Calculated properties

When ZrTaW4 in P6_3mc is calculated with PBEsol, the unit cell volume (Z = 2) is 211.3 Å³. When copper(I) nitrate in R-3c is calculated with SevenNet-l3i5 (machine-learned potential), the cell volume V (hexagonal axes, 30 atoms) is 314.5 Å³. When beta-silicon nitride is calculated with MACE-MPA-0 (machine-learned potential), the cell volume V is 148.1 Å³ and the number of formula units Z is 2. We ran AM05 on Hf3Ti6CN2 in C2/m and found that its unit cell volume is 353.6 Å³, its number of atoms in the cell is 24 and its volume per atom is 14.73 Å³.